According to GGA-PBE, NbFe6Ge6 in P6/mmm (remark: other calculations of this phase find no net moment) has a net magnetisation per formula unit of 11.81 μ_B.
At the r2SCAN+rVV10 level, YBiO3 in R3c shows a net magnetisation per formula unit of 0.00 μ_B.
According to r2SCAN+rVV10, tetragonal BaO2 in I4/mmm has a net magnetisation per formula unit of 0.00 μ_B.
At the r2SCAN+rVV10 level, RbCl3 in P4/mmm shows a net magnetisation per formula unit of 0.00 μ_B.
According to r2SCAN meta-GGA, TiCo2 in I41/amd has a net magnetisation per formula unit of 0.02 μ_B.
According to HSE06 hybrid DFT, Ba2BiVO6 in Pm (remark: another spin order may be lower) has a net magnetisation per formula unit of 0.8 μ_B.
According to r2SCAN meta-GGA, NaMg9Al3 in C2/m has a net magnetisation per formula unit of 0.00 μ_B.
At the r2SCAN+rVV10 level, ZrCl2 in P3m1 shows a net magnetisation per formula unit of 0.00 μ_B.
According to LDA (VWN), FeCoB in Fmmm has a net magnetisation per formula unit of 2.54 μ_B.
According to r2SCAN meta-GGA, BaCaPuO6 in P-31c has a net magnetisation per formula unit of 0.00 μ_B.
At the SCAN level, inverse Heusler Fe2CoSi in F-43m shows a net magnetisation per formula unit of 5.02 μ_B.
According to r2SCAN meta-GGA, Sr2CuO4 in I4/mmm has a net magnetisation per formula unit of 0.00 μ_B.
According to r2SCAN+rVV10, Ba3Sb2 in P-3m1 has a net magnetisation per formula unit of 0.00 μ_B.
According to r2SCAN meta-GGA, ScAl2BC2O2 in P-3m1 has a net magnetisation per formula unit of 0.00 μ_B.
According to AM05, HfCr2In in P4/mmm (remark: not the ground state) has a net magnetisation per formula unit of 4.52 μ_B.
At the r2SCAN+rVV10 level, MgInPSe in Pmn21 shows a net magnetisation per formula unit of 0.00 μ_B.
According to r2SCANh, NdTiNbO6 in Pna21 (remark: 4f moments left out) has a net magnetisation per formula unit of 0.00 μ_B.
At the HSE06 hybrid DFT level, EuMn2P2 in P-3m1 (remark: other calculations of this phase find no net moment) shows a net magnetisation per formula unit of 16.96 μ_B.
At the vdW-DF-cx level, Ta2Te3 in C2/m shows a net magnetisation per formula unit of 0.00 μ_B.
According to HSE06 hybrid DFT, Co2PtCu4 in Imm2 (remark: another spin order may be lower) has a net magnetisation per formula unit of 4.72 μ_B.
At the r2SCAN meta-GGA level, NaAgBi2S4 in C2/m shows a net magnetisation per formula unit of 0.00 μ_B.
At the r2SCAN meta-GGA level, Fe6GaSn in P4/mmm (remark: another spin order may be lower) shows a net magnetisation per formula unit of 14.75 μ_B.
At the RPBE level, Ba2FeTaO6 in P4/mmm (remark: other calculations of this phase find no net moment) shows a net magnetisation per formula unit of 4.28 μ_B.
At the r2SCAN+rVV10 level, NaCaNbS4 in Pnma shows a net magnetisation per formula unit of 0.00 μ_B.